Crystal, Symmetry, Functional, Cell volume V [Å³], Number of atoms in the cell
CdZn2Te3, "Cc, #9", r2SCAN+rVV10, 722.6, 24